First-principles data

| crystal | symmetry | case | functional | remark | result | experiment |
|---|---|---|---|---|---|---|
| hexagonal PdYAs | #189 | - | DFT-r2SCAN | - | theoretical band gap 0.00 eV | - |
| tetragonal GaZrSc2 | #123 | - | DFT-r2SCAN | - | mean Bader basin volume (Sc) 13.5 Å³; mean Bader basin volume (Zr) 31.1 Å³; mean Bader basin volume (Ga) 27.2 Å³ | - |
| CsYMnBr6 | P312 | (11-20) surface, 3.5 Å film | LDA+U+SOC | - | net moment 0.56 μB/atom | - |
| triclinic C6H5NO5S | #2 | - | r²SCAN+rVV10 | - | quadrupole coupling size (S) 5.11 MHz; highest NQR line (S) 2.60 MHz | - |
| beta-ZnP2 | #14 | phosphorus vacancy, on the 4e position, fractional coordinates 0.38, 0.57, 0.72 | DD-RSH-CAM | further charges may be stable | zero phonon line (electron capture at charge +1) 0.89 eV; relaxation energy (electron capture at charge +1) 0.14 eV; mean phonon energy (electron capture at charge +1) 38 meV; lower bound on the Huang Rhys factor (electron capture at charge +1) 3.8; classical barrier to nonradiative capture (electron capture at charge +1) 0.97 eV; emission peak if radiative (electron capture at charge +1) 0.75 eV | - |
| Ru4Cu | Immm | - | MS-B86bl | - | density of states within about 0.2 eV of the Fermi level 1.002 states/eV per atom | - |
| A-site-ordered spinel Cr4InCuSe8 | - | T = 600 K | DFT-r2SCAN | - | median free path (heat carriers) 39 nm; median speed (heat carriers) 2.3 km/s; median lifetime (heat carriers) 15 ps | - |
| orthorhombic BeKPO4 | #33 | - | DFT-r2SCAN | - | largest Pockels coefficient 0.85 pm/V; largest n3r 3.17 pm/V; largest n3r over the permittivity along the field 0.46 pm/V | - |
| RaTc2P2 | I4/mmm | - | DFT-r2SCAN | - | magnetisation 0.073 T; spin polarisation at Fermi level -14 % | - |
| Li5TcO6 | C2/m | - | DFT-r2SCAN | - | rms displacement at 298 K (Li, a) 0.120 Å; rms displacement at 298 K (Li, b) 0.111 Å; rms displacement at 298 K (Li, c) 0.120 Å; rms displacement at 298 K (Tc, a) 0.060 Å; rms displacement at 298 K (Tc, b) 0.060 Å; rms displacement at 298 K (Tc, c) 0.062 Å | - |
| rhombohedral Al3MnZn2S8 | #166 | - | DFT-r2SCAN | - | rms displacement along one axis at 0 K (Zn) 0.045 Å; rms displacement along one axis at 0 K (Mn) 0.044 Å; rms displacement along one axis at 0 K (Al) 0.053 Å; rms displacement along one axis at 0 K (S) 0.049 Å | - |
| orthorhombic PdIrY2Si4 | #38 | - | DFT-r2SCAN | - | states at the Fermi level 0.32 per eV per atom | - |
| monoclinic C12H18N4O6 | #14 | - | r²SCAN+rVV10 | - | nearest neighbours (H–O) 0.99 Å; nearest neighbours (C–H) 1.08 Å; nearest neighbours (C–O) 1.22 Å; nearest neighbours (C–N) 1.29 Å | - |
| LaVO4 | P21/c | F on O's site, site 4e at 0.39 0.22 0.12, in the growth that favours it most | r²SCAN with HSE06 band edges | further charges may be stable | formation energy with Fermi level in mid gap 0.04 eV | - |
| TaMoPt6 | Pmm2 | - | DFT-r2SCAN | - | field gradient Vzz (Ta) 8.73 ×10²¹ V/m²; field gradient's asymmetry (Ta) 0.05; quadrupole coupling size (Ta) 669 MHz; highest NQR line (Ta) 143 MHz; field gradient Vzz (Mo) -2.32 ×10²¹ V/m²; field gradient's asymmetry (Mo) 0.73 | - |
| monoclinic LaCaBa2S4 | #10 | - | r²SCAN+rVV10 | - | elastic constant (C46) 16.7 GPa | - |
| triclinic Sb2S3 | #2 | - | DFT (LDA) | - | mean electron mass 0.55 m_e | - |
| orthorhombic Al2Sr5Sb6 | #62 | - | r²SCAN+rVV10 | - | energy above hull 0.0 meV/atom; cohesive energy 3.60 eV/atom; density 4.81 g/cm³; formation energy with spin-orbit coupling -0.990 eV/atom | density 4.83 g/cm³ (orthorhombic, X-ray density) |
| tetragonal TiCaLi2O4 | #121 | - | DFT-r2SCAN | - | field gradient Vzz (Li) 0.30 ×10²¹ V/m²; field gradient's asymmetry (Li) 0.00; quadrupole coupling size (Li) 0.291 MHz; highest NQR line (Li) 0.145 MHz; field gradient Vzz (Ca) 1.69 ×10²¹ V/m²; field gradient's asymmetry (Ca) 0.00 | - |
| orthorhombic PdK2ClBr3 | #38 | - | DFT-r2SCAN | - | volume 32.7 Å³/atom | - |
| cubic Cs2NaCmCl6 | #225 | - | r²SCAN+rVV10 | - | energy above hull 0.0 meV/atom; cohesive energy 3.94 eV/atom; density 4.00 g/cm³; net moment 7 μB per formula unit; formation energy with spin-orbit coupling -2.466 eV/atom | - |
| tetragonal Nb2CuO6 | #136 | - | DFT-r2SCAN | - | net moment 0.11 μB/atom | - |
| orthorhombic CrMo2Ta3 | #65 | - | DFT-r2SCAN | - | theoretical band gap 0.00 eV | - |
| orthorhombic CoSbS3 | #62 | cobalt vacancy | r²SCAN with HSE06 band edges | further charges may be stable | emission width at 300 K (electron capture at charge 0) 0.30 eV | - |